DFT results

Within r²SCAN+D3(BJ), Al4TeSeS2 (R3m) is found to have a unit cell volume (hexagonal axes) of 594.3 Å³, a number of formula units Z of 3 and a volume per atom of 24.76 Å³.